crystal  space group  functional  volume of the unit cell (hexagonal axes) [Å³]  number of formula units Z
Hf2InN  R3m  vdW-DF2  216.0  3